First-principles data

We ran HSE06 with spin–orbit coupling on the interface of GaSb with Al0.8125Ga0.1875Sb, coherently strained to (001)-oriented GaSb and found that its conduction band lineup (second layer measured from the first layer) is 0.417 eV, its valence band lineup (first layer measured from the second layer) is 0.365 eV, its computed E_g(first layer) is 0.589 eV and its computed E_g(second layer) is 1.371 eV. We ran HSE06 with spin–orbit coupling on In0.6875Al0.0625Ga0.25As/In0.75Al0.25As0.9375P0.0625 on InP(001) and found that its conduction band lineup (second layer measured from the first layer) is 0.226 eV, its valence band lineup (first layer measured from the second layer) is 0.109 eV, its computed E_g(first layer) is 0.600 eV and its computed E_g(second layer) is 0.936 eV. We ran HSE06 with spin–orbit coupling on In0.9375Al0.0625P/InAs0.9375P0.0625 on InP(001) and found that its conduction band lineup (second layer measured from the first layer) is -0.524 eV, its valence band lineup (first layer measured from the second layer) is -0.571 eV, its computed E_g(first layer) is 1.483 eV and its computed E_g(second layer) is 0.388 eV. We ran a dielectric-dependent hybrid with spin–orbit coupling on the interface of KNbO3 with PbTiO3, coherently strained to (001)-oriented KTaO3 (remark: this method failed a lab check: barrier for electrons) and found that its conduction band lineup (second layer measured from the first layer) is 0.484 eV. When the interface of In0.375Al0.625Sb with In0.5625Ga0.4375Sb, coherently strained to (001)-oriented In0.9375Ga0.0625Sb is calculated with HSE06 with spin–orbit coupling (remark: a layer has next to no gap), the conduction band lineup (second layer measured from the first layer) is -0.706 eV, the valence band lineup (first layer measured from the second layer) is -0.249 eV, the computed E_g(first layer) is 0.852 eV and the computed E_g(second layer) is -0.102 eV. We ran HSE06 with spin–orbit coupling on the interface of Si with Si0.96875Sn0.03125, coherently strained to (001)-oriented Si and found that its conduction band lineup (second layer measured from the first layer) is -0.0109 eV, its valence band lineup (first layer measured from the second layer) is -0.141 eV, its computed E_g(first layer) is 1.12 eV and its computed E_g(second layer) is 0.971 eV. We ran a dielectric-dependent hybrid with spin–orbit coupling on the interface of YAl0.5Sc0.5O3 with K0.5Na0.5TaO3, coherently strained to (001)-oriented SrTiO3 (remark: this method failed a lab check: barrier for electrons) and found that its conduction band lineup (second layer measured from the first layer) is -2.832 eV. When the interface of In0.3125Al0.6875P with In0.3125Al0.0625Ga0.625P, coherently strained to (001)-oriented In0.3125Al0.6875P is calculated with HSE06 with spin–orbit coupling, the conduction band lineup (second layer measured from the first layer) is 0.292 eV, the valence band lineup (first layer measured from the second layer) is -0.323 eV, the computed E_g(first layer) is 2.186 eV and the computed E_g(second layer) is 2.154 eV. When the interface of AlAs with Al0.875Ga0.125As0.875Sb0.125, coherently strained to (001)-oriented GaAs is calculated with HSE06 with spin–orbit coupling, the conduction band lineup (second layer measured from the first layer) is 0.00830 eV, the valence band lineup (first layer measured from the second layer) is -0.359 eV, the computed E_g(first layer) is 1.97 eV and the computed E_g(second layer) is 1.62 eV. When the interface of LaAl0.5Y0.5O3 with La0.5Bi0.5ScO3, coherently strained to (001)-oriented La0.5Bi0.5ScO3 is calculated with a dielectric-dependent hybrid with spin–orbit coupling (remark: this method failed a lab check: barrier for electrons), the conduction band lineup (second layer measured from the first layer) is -2.13 eV. We ran a dielectric-dependent hybrid with spin–orbit coupling on LaScO3/La0.5Bi0.5LuO3 on LaScO3(001) (remark: this method failed a lab check: barrier for electrons) and found that its conduction band lineup (second layer measured from the first layer) is -1.350 eV. When the interface of Zn0.75Cd0.25S0.8125Te0.1875 with Zn0.125Cd0.375Mg0.5S0.4375Se0.5625, coherently strained to (001)-oriented GaAs is calculated with HSE06 with spin–orbit coupling, the conduction band lineup (second layer measured from the first layer) is 0.0222 eV, the valence band lineup (first layer measured from the second layer) is 0.481 eV, the computed E_g(first layer) is 2.12 eV and the computed E_g(second layer) is 2.62 eV. We ran HSE06 with spin–orbit coupling on the interface of InAs with InP, coherently strained to (001)-oriented InP and found that its conduction band lineup (second layer measured from the first layer) is 0.485 eV, its valence band lineup (first layer measured from the second layer) is 0.581 eV, its computed E_g(first layer) is 0.319 eV and its computed E_g(second layer) is 1.384 eV. Measurements on the interface of InP with InAs find a conduction band offset of 0.5 eV (InP's edge is the higher). We ran HSE06 with spin–orbit coupling on the interface of Al0.5625Ga0.4375P with Al0.375Ga0.625P, coherently strained to (110)-oriented AlP and found that its conduction band lineup (second layer measured from the first layer) is 0.108 eV, its valence band lineup (first layer measured from the second layer) is -0.116 eV, its computed E_g(first layer) is 2.23 eV and its computed E_g(second layer) is 2.23 eV. We ran HSE06 with spin–orbit coupling on the interface of InP with Hg0.5Zn0.1875Mg0.3125S0.1875Se0.8125, coherently strained to (110)-oriented InP (remark: this method failed a lab check: barrier for electrons) and found that its conduction band lineup (second layer measured from the first layer) is -0.489 eV. We ran a dielectric-dependent hybrid with spin–orbit coupling on the interface of KTa0.5Sb0.5O3 with BiLuO3, coherently strained to (001)-oriented LaScO3 (remark: this method failed a lab check: barrier for electrons) and found that its conduction band lineup (second layer measured from the first layer) is 0.391 eV.